According to RPA@r2SCAN, Li2Hf3ZrN6 (Cm) has a formation energy from the elements of -1.59 eV/atom.

According to r2SCAN, Cs2RbVOF5 (I4mm) has a formation energy from the elements of -3.10 eV/atom.

According to PET-OMAD-S (machine-learned potential), NbVRu3Si2 (R3m) has a formation energy from the elements of -0.56 eV/atom.

At the r2SCAN level, B1 silver(I) chloride shows a formation energy from the elements of -0.64 eV/atom. As measured, it has a formation enthalpy of -127 kJ/mol (cubic, 293 K).

At the HSE06+D3 level, Pb2Sb3O9Cl (R-3) shows a formation energy from the elements of -1.41 eV/atom.

According to r2SCAN, a random substitutional alloy of ZnGexSi1−xAs2 (x = 0.643) (I-42d) has a formation energy from the elements of -0.25 eV/atom.

According to r2SCAN, Ba8IrPtAu2 (P2/m) has a formation energy from the elements of -0.54 eV/atom.

At the r2SCAN level, NbPd2Au (Pm) shows a formation energy from the elements of -0.34 eV/atom.

At the rev-vdW-DF2 level, Ta4Mo5 (I4/mmm) (remark: doubtful: it includes the strain energy of another functional's geometry) shows a formation energy from the elements of -0.12 eV/atom.

At the r2SCAN+rVV10 level, Cs3Pa2Se5F2 (I4/mmm) shows a formation energy from the elements of -2.12 eV/atom.

At the r2SCAN+rVV10 level, InSAt (P2_1/c) shows a formation energy from the elements of -0.59 eV/atom.

According to r2SCAN, CrPd6Au5 (P2/m) has a formation energy from the elements of -0.12 eV/atom.